Calculated properties

Compound; Symmetry; Case; Theory; Result
CaRuSi; P4/nmm, #129; -; r2SCAN; cell volume per atom 20.0 A^3/atom
ZnSnSbP; Cc, #9; calculated at 300 K; r2SCAN+rVV10; "frequency ω at which the normalized cumulative κL reaches 50% 41 cm⁻¹; frequency ω at which the normalized cumulative κL reaches 90% 80 cm⁻¹"
Co2CrGe; Fm-3m; -; r2SCAN; "average net Bader charge per Co atom -0.33 e; average net Bader charge per Cr atom 0.77 e; average net Bader charge per Ge atom -0.12 e"
PmSmTb2N4; P2/m; -; r2SCAN; "hole effective mass along the b axis 0.48 m₀; effective hole mass along a direction tilted 17° from the normal to the b–c plane 0.49 m₀; valence-band hole effective mass at an angle of 17° to c 0.50 m₀"